DFT results

At the r²SCAN+rVV10 level, iron thiogallate (P-3m1, #164) shows a sliding energy barrier of 1.60 meV Å⁻².